First-principles data

Ca2Ni2Zn15 (R-3m)
functional: r2SCAN meta-GGA
reflectance (450 nm): 66 %
reflectance (550 nm): 66 %
reflectance (633 nm): 67 %
reflectance (650 nm): 68 %